{"compound": "ZnPt6Fe5", "space_group": "No. 12", "method": "r2SCAN", "electrons per atom (filled shells, Fe 3d)": 6.5, "band centre from the Fermi level (filled shells, Fe 3d) [eV]": -3.43, "electrons per atom (filled shells, Pt 5d)": 9.1, "band centre from the Fermi level (filled shells, Pt 5d) [eV]": -3.78, "electrons per atom (filled shells, Zn 3d)": 10, "band centre from the Fermi level (filled shells, Zn 3d) [eV]": -7.45}
{"compound": "Zr2FeSi2", "space_group": "Immm", "method": "r2SCAN", "electrons per atom (filled shells, Zr 4d)": 3.2, "band centre from the Fermi level (filled shells, Zr 4d) [eV]": -2.03, "electrons per atom (filled shells, Fe 3d)": 6.8, "band centre from the Fermi level (filled shells, Fe 3d) [eV]": -2.45, "electrons per atom (filled shells, Si 3p)": 3.0, "band centre from the Fermi level (filled shells, Si 3p) [eV]": -3.42}